DFT results

K2Si4O9 (P63/m) | hybrid DFT (HSE06) | calculated E_g: 6.6 eV
Sr3CaSe8 (P2), +0.8% uniaxial strain along [001] | LAK | calculated E_g: 1.2 eV